First-principles data

Formula; Space group; Functional; Remark; Net magnetic moment [μB/formula unit]
praseodymium rhodium germanide (PrRh3Ge7); P4bm; r2SCAN meta-GGA; 4f moments left out; 0.00
MoBr3; R-3; r2SCAN meta-GGA; -; 0.00
Mg2Ru2O8ClF; Cm; GGA-PBEsol; another spin order may be lower; 1.98
NaMnF5; C2/c; r2SCAN meta-GGA; other calculations of this phase find no net moment; 3.00
silver manganese nitride (Ag2MnN2); P-3m1; GGA-PBEsol; another spin order may be lower; 2.39
manganese gallium sulfide (Mn2Ga2S5); P-3m1; r2SCAN meta-GGA; -; 0.00
corundum-type Cr2O3; -; HSE06 hybrid DFT; -; 0.00
WSb2F; P1; r2SCAN+rVV10; -; 0.00
iron telluride (FeTe); P63/mmc; HSE06 hybrid DFT; not the ground state; 0.00
lithium copper tantalum oxide (LiCuTa2O6); R3; r2SCAN meta-GGA; -; 0.00
iron bismuth oxide (Fe2Bi2O7); C2/m; DFT-LDA; another spin order may be lower; 6.00
Ge3Ir2Te3; R-3; r2SCAN+rVV10; -; 0.00
AlGe3MoN5; P-3m1; r2SCAN meta-GGA; -; 0.00
intermetallic Ir5CoAl4; P4/mmm; vdW-DF-C09; other calculations of this phase find no net moment; 2.80
FeC2N2S2; P-1; r2SCAN+rVV10; doubtful; 0.00
Ba2MgGe2O7; P-421m; r2SCAN meta-GGA; -; 0.00